Simulation summary

Q: What does r²SCAN give for Mn5Al6 (space group Immm)?
A: The density is 4.65 g/cc, the energy above the convex hull of competing phases is 54 meV per atom, the cohesion energy is 3.68 eV/atom and the DOS at the Fermi level is 0.35 per eV per atom.

Q: What does r2SCAN+rVV10 give for 1T-cobalt ditelluride?
A: The density is 7.74 g/cc, the cohesion energy is 3.50 eV/atom and the DOS at the Fermi level is 0.445 per eV per atom.
Experiment gives CoTe2 (marcasite, Pnnm) a density of 8 g/cm³ (from X-ray cell) and a cohesive energy of 3.1 eV per atom (atomization enthalpy at 298 K, emf cell).

Task: estimate the r2SCAN+rVV10 result for amorphous Ta54Nb46 oxide (remark: a learned potential made the glass; the cells have voids).
Answer: density 5.70 g/cc

Task: estimate the r2SCAN+rVV10 result for Cs2SnAs2 (space group Ibam).
Answer: density 4.52 g/cc, energy above the convex hull of competing phases -42 meV per atom and cohesion energy 2.83 eV/atom

Task: estimate the r²SCAN result for Nb5GeB2 (space group I4/mcm).
Answer: density 8.04 g/cc, energy above the convex hull of competing phases -37 meV per atom, cohesion energy 6.73 eV/atom and DOS at the Fermi level 0.37 per eV per atom

Task: estimate the r²SCAN result for amorphous Ni71P23Si6 (remark: a learned potential made the glass).
Answer: density 7.60 g/cc

Q: What does r²SCAN give for Tl2Ni2O7 (space group Fd-3m)?
A: The density is 9.04 g/cc, the energy above the convex hull of competing phases is -12 meV per atom and the cohesion energy is 3.89 eV/atom.

Q: What does r²SCAN give for Cs4Ga4TeSe7 (space group P1)?
A: The density is 4.30 g/cc, the energy above the convex hull of competing phases is 18 meV per atom and the cohesion energy is 3.25 eV/atom.

Task: estimate the r2SCAN+rVV10 result for melt-quenched amorphous Se0.62Te0.28Ge0.1 (remark: a learned potential made the glass).
Answer: density 4.716 g/cc, E 15.055 GPa, average atomic coordination 2.287, mean bond distance 2.498 Å and formation energy 0.008 eV/atom

Q: What does r²SCAN give for Ba5Bi6O18 (space group R3)?
A: The density is 8.16 g/cc, the energy above the convex hull of competing phases is 24 meV per atom, the cohesion energy is 4.40 eV/atom and the DOS at the Fermi level is 0.07 per eV per atom.

Task: estimate the r²SCAN result for CdBeS2 (space group Pna2_1).
Answer: density 4.03 g/cc, energy above the convex hull of competing phases 31 meV per atom and cohesion energy 3.68 eV/atom

Task: estimate the r²SCAN result for Mn7Si3O14 (space group P21).
Answer: density 4.25 g/cc, energy above the convex hull of competing phases 54 meV per atom and cohesion energy 5.52 eV/atom

Task: estimate the a learned potential result for amorphous As54Te46.
Answer: density 5.284 g/cc, number density 32.090 atoms/nm³ and average coordination number Z 2.663

Task: estimate the r2SCAN+U result for LiNiCr(PO4)2 (space group Cm).
Answer: density 3.94 g/cc and energy above the convex hull of competing phases 13 meV per atom

Q: What does GGA-PBEsol give for La3BN3 (space group P4/mmm)?
A: The density is 6.98 g/cc, the energy above the convex hull of competing phases is 67 meV per atom and the DOS at the Fermi level is 0.36 per eV per atom.

Q: What does GGA-PBEsol give for HgMg3S2Te2 (space group R3m)?
A: The density is 4.395 g/cc, the average nearest-neighbor distance is 2.571 Å, the unit cell dimension a is 4.296 Å, the c lattice constant is 42.05 Å and the average distance from the Mg site to its 4 nearest neighbors is 2.597 Å.